DFT results

YSc₂O₄ (space group Cmcm) | r2SCAN | optical reflectivity R at 450 nm 4 % | optical reflectivity R at 550 nm 16 % | optical reflectivity R at 633 nm 37 % | optical reflectivity R at 650 nm 40 %
LaRhAs (space group I4₁md) | r2SCAN | optical reflectivity R at 450 nm 41 % | optical reflectivity R at 550 nm 49 % | optical reflectivity R at 633 nm 55 % | optical reflectivity R at 650 nm 53 %
Ca₅Au₂Sb₅ (space group C2/m) | r2SCAN+rVV10 | optical reflectivity R at 450 nm 47 % | optical reflectivity R at 550 nm 44 % | optical reflectivity R at 633 nm 40 % | optical reflectivity R at 650 nm 41 %
La2CoIn (space group P4/mmm) | r2SCAN | optical reflectivity R at 450 nm 58 % | optical reflectivity R at 550 nm 58 % | optical reflectivity R at 633 nm 57 % | optical reflectivity R at 650 nm 56 %
La₂GaSi₃ (space group Pmm2) | r2SCAN | optical reflectivity R at 450 nm 40 % | optical reflectivity R at 550 nm 50 % | optical reflectivity R at 633 nm 60 % | optical reflectivity R at 650 nm 61 %
Sc₅ZrAl₆ (space group Immm) | r2SCAN | optical reflectivity R at 450 nm 56 % | optical reflectivity R at 550 nm 60 % | optical reflectivity R at 633 nm 60 % | optical reflectivity R at 650 nm 60 %
Au5In6 (space group C2/m) | r2SCAN | optical reflectivity R at 450 nm 79 % | optical reflectivity R at 550 nm 78 % | optical reflectivity R at 633 nm 79 % | optical reflectivity R at 650 nm 79 %
LaLuNi2Al4 (space group Amm2) | r2SCAN | optical reflectivity R at 450 nm 51 % | optical reflectivity R at 550 nm 56 % | optical reflectivity R at 633 nm 55 % | optical reflectivity R at 650 nm 55 %
Y3MgAg3In2 (space group Amm2) | r2SCAN | optical reflectivity R at 450 nm 50 % | optical reflectivity R at 550 nm 53 % | optical reflectivity R at 633 nm 58 % | optical reflectivity R at 650 nm 58 %
Ca₂YZn₆ (space group P6/mmm) | r2SCAN | optical reflectivity R at 450 nm 63 % | optical reflectivity R at 550 nm 69 % | optical reflectivity R at 633 nm 74 % | optical reflectivity R at 650 nm 74 %
ScCu₆Al₆ (space group Immm) | r2SCAN | optical reflectivity R at 450 nm 55 % | optical reflectivity R at 550 nm 56 % | optical reflectivity R at 633 nm 59 % | optical reflectivity R at 650 nm 59 %
Rh₂AgSi (space group P4/mmm) | r2SCAN | optical reflectivity R at 450 nm 47 % | optical reflectivity R at 550 nm 52 % | optical reflectivity R at 633 nm 58 % | optical reflectivity R at 650 nm 58 %
TiNiAuAl (space group F4̄3m) | r2SCAN | optical reflectivity R at 450 nm 51 % | optical reflectivity R at 550 nm 43 % | optical reflectivity R at 633 nm 43 % | optical reflectivity R at 650 nm 42 %
Mg₃Zn₂Sn (space group P4/mmm) | r2SCAN | optical reflectivity R at 450 nm 80 % | optical reflectivity R at 550 nm 72 % | optical reflectivity R at 633 nm 77 % | optical reflectivity R at 650 nm 80 %
PtCu₂Zn₈ (space group Imm2) | r2SCAN | optical reflectivity R at 450 nm 63 % | optical reflectivity R at 550 nm 63 % | optical reflectivity R at 633 nm 63 % | optical reflectivity R at 650 nm 64 %
Ni₆ZnB₂ (space group Immm) | r2SCAN | optical reflectivity R at 450 nm 56 % | optical reflectivity R at 550 nm 61 % | optical reflectivity R at 633 nm 61 % | optical reflectivity R at 650 nm 62 %
Ca₈RhAu₂ (space group C2/m) | r2SCAN | optical reflectivity R at 450 nm 56 % | optical reflectivity R at 550 nm 61 % | optical reflectivity R at 633 nm 64 % | optical reflectivity R at 650 nm 65 %
HfZr₂Zn₂ (space group P4/mbm) | r2SCAN | optical reflectivity R at 450 nm 36 % | optical reflectivity R at 550 nm 40 % | optical reflectivity R at 633 nm 48 % | optical reflectivity R at 650 nm 49 %
ZrTiCSe (space group P3̄m1) | r2SCAN | optical reflectivity R at 450 nm 33 % | optical reflectivity R at 550 nm 41 % | optical reflectivity R at 633 nm 48 % | optical reflectivity R at 650 nm 48 %
PdBe₄Al (space group F4̄3m) | r2SCAN | optical reflectivity R at 450 nm 45 % | optical reflectivity R at 550 nm 42 % | optical reflectivity R at 633 nm 38 % | optical reflectivity R at 650 nm 37 %
Sr₂Ca₃Ag₂ (space group C2/m) | r2SCAN | optical reflectivity R at 450 nm 63 % | optical reflectivity R at 550 nm 75 % | optical reflectivity R at 633 nm 75 % | optical reflectivity R at 650 nm 75 %
Hf₂RuSi₂ (space group Immm) | r2SCAN | optical reflectivity R at 450 nm 43 % | optical reflectivity R at 550 nm 52 % | optical reflectivity R at 633 nm 55 % | optical reflectivity R at 650 nm 56 %
LaY₂AlN (space group P4/mmm) | r2SCAN | optical reflectivity R at 450 nm 53 % | optical reflectivity R at 550 nm 52 % | optical reflectivity R at 633 nm 54 % | optical reflectivity R at 650 nm 57 %
Cu2CoO4 (space group Fd-3m) | r2SCAN+U | optical reflectivity R at 450 nm 45 % | optical reflectivity R at 550 nm 44 % | optical reflectivity R at 633 nm 45 % | optical reflectivity R at 650 nm 45 %
Zr2CuZn (space group P4/mmm) | r2SCAN | optical reflectivity R at 450 nm 47 % | optical reflectivity R at 550 nm 54 % | optical reflectivity R at 633 nm 57 % | optical reflectivity R at 650 nm 57 %
Ru₄InSn₆ (space group I4̄2m) | r2SCAN | optical reflectivity R at 450 nm 46 % | optical reflectivity R at 550 nm 45 % | optical reflectivity R at 633 nm 44 % | optical reflectivity R at 650 nm 44 %
BaPd₃Si₂ (space group P6/mmm) | r2SCAN | optical reflectivity R at 450 nm 35 % | optical reflectivity R at 550 nm 48 % | optical reflectivity R at 633 nm 51 % | optical reflectivity R at 650 nm 51 %
Sc₅Pd₂ (space group Cccm) | r2SCAN | optical reflectivity R at 450 nm 43 % | optical reflectivity R at 550 nm 51 % | optical reflectivity R at 633 nm 54 % | optical reflectivity R at 650 nm 55 %
Cu₅AuZn₇ (space group Imm2) | r2SCAN | optical reflectivity R at 450 nm 74 % | optical reflectivity R at 550 nm 73 % | optical reflectivity R at 633 nm 74 % | optical reflectivity R at 650 nm 74 %
YScAg₂Sn₂ (space group P3m1) | r2SCAN | optical reflectivity R at 450 nm 49 % | optical reflectivity R at 550 nm 52 % | optical reflectivity R at 633 nm 57 % | optical reflectivity R at 650 nm 58 %
Y3RuGa3 (space group C2/m) | r2SCAN | optical reflectivity R at 450 nm 44 % | optical reflectivity R at 550 nm 50 % | optical reflectivity R at 633 nm 51 % | optical reflectivity R at 650 nm 51 %
CaScGa₂ (space group Amm2) | r2SCAN | optical reflectivity R at 450 nm 44 % | optical reflectivity R at 550 nm 50 % | optical reflectivity R at 633 nm 55 % | optical reflectivity R at 650 nm 55 %